{"formula": "monoclinic chromium tantalum molybdenum oxide CrTaMoO₆", "sg": "No. 15", "xc": "r2SCAN+U", "average spin moment per Cr atom including induced moments [μ_B]": 3, "average spin moment per Mo atom including induced moments [μ_B]": 2}